crystal & space group & functional & result \\
\hline
Au2Sb & P-3m1 & DFT-r2SCAN & cell volume V 66.09 Å³; number of formula units Z 1 \\
GaCrSc₂C & P4/mmm & DFT-r2SCAN & cell volume V (Z = 1) 79.90 Å³; volume per atom 15.98 Å³ \\